Calculated properties

With r²SCAN+rVV10, we obtain for LiCu3S2 (space group Ibam) a unit-cell volume of 419.3 Å³, a number of atoms in the cell of 24 and a volume per atom of 17.47 Å³.

Calculations on GaIn3Sb4 (space group P-43m) with PBE yield a unit-cell volume of 282.0 Å³ and a number of formula units Z of 1.

Calculations on ZrNiSe5 (space group Pmn21) with HSE06+D3 yield a unit-cell volume (Z = 2) of 292.5 Å³.

With r²SCAN+D3(BJ), we obtain for VSc3O4Br4 (space group Fmm2) a unit-cell volume (Z = 4) of 941.4 Å³ and a volume per atom of 19.61 Å³.

With LDA, we obtain for Ag3Pb2BaO6 (space group C2/m) a unit-cell volume of 360.6 Å³ and a number of formula units Z of 2.

Calculations on argutite (germania) with LAK yield a unit-cell volume of 57.55 Å³, a number of atoms in the cell of 6 and a volume per atom of 9.592 Å³.

Calculations on Cs2AgScCl6 (space group P-3m1) with PBE+U yield a unit-cell volume of 319.4 Å³ and a number of formula units Z of 1.

Calculations on BiLiCl4 (space group C2/m) with PBE+D3(BJ) yield a unit-cell volume (12 atoms) of 307.2 Å³ and a volume per atom of 25.60 Å³.

With SevenNet-0 (machine-learned potential), we obtain for Ir2P5O12 (space group C2/m) a unit-cell volume of 555.9 Å³, a number of formula units Z of 2 and a volume per atom of 14.63 Å³.

With r2SCAN, we obtain for Al2CuNi (space group R3m) a unit-cell volume (hexagonal axes, Z = 3) of 152.6 Å³.

With HSE06, we obtain for ZrAgSi2 (space group P4/nmm) a unit-cell volume (Z = 2) of 135.1 Å³.

With vdW-DF3-opt2, we obtain for cesium germanium triiodide (space group R3m) a unit-cell volume (hexagonal axes, Z = 3) of 624.1 Å³.

With r2SCAN, we obtain for Bi2TaHf3P2 (space group P3m1) a unit-cell volume of 166.0 Å³ and a number of atoms in the cell of 8.

With r²SCAN+rVV10, we obtain for K3La2PaS6 (space group C2/m) a unit-cell volume of 665.3 Å³ and a number of formula units Z of 2.

Calculations on PbCaAg2Br6 (space group R3) with r2SCAN yield a unit-cell volume (hexagonal axes) of 927.2 Å³ and a number of formula units Z of 3.

Calculations on Pb4Ge3Sn (space group R3m) with r²SCAN+SOC yield a unit-cell volume (hexagonal axes, 24 atoms) of 801.8 Å³.

With MACE-MPA-0 (machine-learned potential), we obtain for Ru4VTi3 (space group P4/mmm) a unit-cell volume of 114.7 Å³ and a number of atoms in the cell of 8.

With MACE-MPA-0+D3(BJ) (machine-learned potential), we obtain for BiSn2ScO6 (space group Imm2) a unit-cell volume of 306.0 Å³ and a number of formula units Z of 2.

Calculations on calcite-type GaBO3 (space group R-3c) with MACE-MPA-0 (machine-learned potential) yield a unit-cell volume (hexagonal axes) of 269.0 Å³ and a number of formula units Z of 6.

With PET-OMat-S (machine-learned potential), we obtain for RhIr2ScB2 (space group Cmmm) a unit-cell volume (12 atoms) of 155.4 Å³.

Calculations on Zn2HgCdS3Se (space group Cm) with r2SCAN yield a unit-cell volume (16 atoms) of 372.7 Å³.

With r²SCAN+rVV10, we obtain for LaCaAsTe (space group P4/mmm) a unit-cell volume of 123.0 Å³, a number of formula units Z of 1 and a volume per atom of 30.76 Å³.

Calculations on Cd3Mg2S5 (space group Imm2) with LDA yield a unit-cell volume (20 atoms) of 467.4 Å³.

Calculations on CaCu4Zn4 (space group I4/m) with r2SCAN yield a unit-cell volume of 292.4 Å³, a number of formula units Z of 2 and a volume per atom of 16.25 Å³.

With HSE06, we obtain for ZrFe2Zn20 (space group Fd-3m) a unit-cell volume (184 atoms) of 2671 Å³ and a volume per atom of 14.52 Å³.

With PET-OMat-S (machine-learned potential), we obtain for MgCd3S2Se2 (space group R3m) a unit-cell volume (hexagonal axes) of 517.8 Å³ and a number of formula units Z of 3.

With r2SCAN, we obtain for ScBeZnMgNaSe5 (space group Pm) a unit-cell volume (20 atoms) of 432.4 Å³.

With PBE, we obtain for Bi2SmO4Cl (space group P4/mmm) a unit-cell volume of 141.9 Å³ and a number of formula units Z of 1.

Calculations on Fe2CoPt (space group P4/mmm) with r2SCAN yield a unit-cell volume of 101.6 Å³, a number of atoms in the cell of 8 and a volume per atom of 12.70 Å³.

Calculations on Al4InAs4Sb (space group Cm) with PBEsol yield a unit-cell volume of 503.2 Å³ and a number of atoms in the cell of 20.

Calculations on Al4NiTi (space group Amm2) with MEAM (force field) yield a unit-cell volume (Z = 2) of 180.2 Å³.

With LDA, we obtain for V2SSeTe2 (space group P3m1) (remark: doubtful) a unit-cell volume of 119.4 Å³ and a number of formula units Z of 1.